First-principles data

Task: estimate the r2SCAN with HSE06 band edges result for interstitial As in chalcopyrite MgSiAs2.
Answer: zero-phonon line (ZPL) for hole capture at q = -1 0.97 eV, reorganisation energy λ for hole capture by a centre of charge -1 0.24 eV, average phonon energy ⟨ħω⟩ for hole trapping at a defect of charge -1 28 meV, lower limit of the Huang-Rhys parameter for hole capture at q = -1 8.6, crossing-point barrier for nonradiative multiphonon hole capture by the center in charge state -1 0.55 eV and luminescence peak if a centre of charge -1 captures a hole radiatively 0.73 eV

Q: What does r2SCAN give for CsK(BF4)2 (space group R-3m, #166)?
A: The formation energy per atom is -3.26 eV per atom.